Computed values

| compound | symmetry | case | theory | remark | calculated electronic band gap [eV] |
|---|---|---|---|---|---|
| TiSnO4 | I-4m2 | - | GW (G0W0@r2SCAN) | - | 4.16 |
| rhombohedral moly disulfide | - | +2.25% shear strain between [11-20] and [0001] | r2SCAN+D3(BJ) | - | 1.00 |
| molybdenum(IV) bromide (MoBr4) | C2/m, monoclinic | +1.6% uniaxial strain along [001], other dimensions held | rVV10 | - | 0.00 |
| half-Heusler ScPtSb | - | - | r2SCANh | - | 1.12 |
| LiBa2AgAs2 | P-6m2, hexagonal | - | PBE0-1/3 | - | 2.16 |
| RbMgNpBr6 | P-31c, trigonal | - | HSE06 | - | 3.83 |
| RaTeO3 | P21/m, monoclinic | - | r2SCAN | - | 3.31 |
| MgTi2Rh3 | P4/mmm | - | optB88-vdW | - | 0.00 |
| Ga3Al2P2Sb3 | R3m, rhombohedral | +4.5% shear strain between [11-20] and [1-100] | r2SCAN+rVV10 | doubtful: the gap is so narrow that the bands may be crossed or inverted | 0.07 |
| HgTl2S | R3m, rhombohedral | - | HSE06 | - | 0.00 |
| Sr0.25Ba0.75Gd2O4 | Pnma | random alloy | HSE06 | - | 4.77 |
| NbW5Mo | Fmm2, orthorhombic | +2.25% biaxial strain in the (001) plane, other dimensions held | r2SCAN | - | 0.00 |
| calcium hexafluoroplumbate(IV) (CaPbF6) | Fm-3m, cubic | - | HISS | doubtful: the k-points may have missed a band edge, or a crossing of bands | 7.10 |
| CdZn2STe2 | C222, orthorhombic | +2% biaxial strain in the (001) plane | PBEsol | - | 0.00 |
| Sc5Ga3N8 | Pmmm, orthorhombic | on the lattice of Sc5In3N8 | evGW@r2SCAN | - | 1.90 |
| AuS | C2/c | - | HSE06 | - | 0.00 |